KY2CuBr8 (potassium yttrium copper bromide) [P-1, No. 2]; r2SCAN+rVV10 shifted to the HSE06 gap; static refractive index n(0) 1.81; electronic contribution to the dielectric constant 3.29; index of refraction n for 589 nm light 1.85; long-wavelength birefringence 0.066; birefringence value (Δn) at λ = 589 nm 0.079; Abbe number 29